HSE06 predicts that In migration by the interstitial mechanism in Y3Al5O12 (Ia-3d) (garnet, charge +3) has a migration barrier (in all three dimensions) of 1.33 eV.
r2SCAN gives diffusion of interstitial F in rutile tin dioxide (-1 charge state) (remark: this method missed its lab check) a migration barrier (along [0 0 1]) of 0.09 eV.
HSE06 predicts that diffusion of interstitial B in zinc-blende cadmium telluride (+3 charge state) (remark: this method missed its lab check) has a migration barrier (in all three dimensions) of 1.24 eV.
HSE06 predicts that diffusion of interstitial As in rock-salt magnesium oxide (+3 charge state) (remark: this method missed its lab check) has a migration barrier (in all three dimensions) of 1.91 eV.
HSE06 predicts that diffusion of interstitial Hf in diamond-cubic silicon (+1 charge state, unpaired electrons: 3) (remark: If the spin changes on the way, to 1 unpaired electrons, the barrier in r2SCAN could be as low as 2.18 eV; If the spin changes on the way, to 1 unpaired electrons, the barrier in HSE06 could be as low as 2.21 eV) has a migration barrier (in all three dimensions) of 2.56 eV.
r²SCAN+rVV10 on a learned potential's paths predicts that diffusion of interstitial Te in rhombohedral BiSb3Te6 (R-3m) (path: the easiest) has a migration barrier of 0.19 eV.
r²SCAN on a learned potential's paths gives C migration by the vacancy mechanism in TiTaC2 (P4/mmm) (path: the easiest) a migration barrier of 4.07 eV.
RPA+ on HSE06's orbitals gives diffusion of interstitial In in diamond-cubic germanium (+1 charge state) (remark: The program warned of gap_may_close) a migration barrier (in all three dimensions) of 1.26 eV.